HSE12s predicts that half-Heusler HfPdSn (space group F-43m) has a min. optical phonon freq. at Γ (imag. as negative) of 154.0 cm⁻¹. DFT (PBEsol) predicts that Zn2SnSiAs4 (space group I-42m) (at 1.5 GPa) has a min. optical phonon freq. at Γ (imag. as negative) of 60.68 cm⁻¹.